First-principles data

BaFeGe2 in C2/m by r2SCAN meta-GGA -> first-neighbor distance r(Fe–Ge) 2.46 angstrom, first-neighbor distance r(Ba–Ge) 3.31 angstrom
Ca$_{2}$PdIn$_{6}$ in P-3m1, no. 164 by r2SCAN meta-GGA -> first-neighbor distance r(Pd–In) 2.75 angstrom, first-neighbor distance r(Ca–In) 3.36 angstrom
MgGa$_{2}$Te$_{2}$Se$_{2}$ in P1, no. 1 by r²SCAN+rVV10 -> first-neighbor distance r(Ga–Se) 2.43 angstrom, first-neighbor distance r(Mg–Se) 2.58 angstrom, first-neighbor distance r(Ga–Te) 2.61 angstrom
Cu$_{3}$Cr(PO$_{4}$)$_{4}$ in Pm, no. 6 by r2SCAN meta-GGA -> first-neighbor distance r(P–O) 1.50 angstrom, first-neighbor distance r(Cu–O) 1.83 angstrom, first-neighbor distance r(Cr–O) 1.89 angstrom